r2SCAN run on B20 RuGe, +1% strain applied along the [111] axis finished: lowest zone-center optical phonon frequency (negative if imaginary) = 116.8 1/cm
r2SCAN run on A15 Mo3Al [Pm-3n], at 600 K finished: cubic force at classical thermal amplitudes (% of harmonic) = 13, % of heat-carrying phonon scattering from 4ph processes = 4, percentage contribution of tunneling to thermal conductivity = 1
HSE06 run on hexagonal YRu3B2 (yttrium ruthenium boride) [P6/mmm] finished: average DOS within approximately ±0.2 eV of the Fermi level = 0.517 states/eV per atom
r2SCAN+rVV10 run on rhombohedral LiBi3Te2 (lithium bismuth telluride) [R-3m] finished: ΔEf = -0.39 eV/atom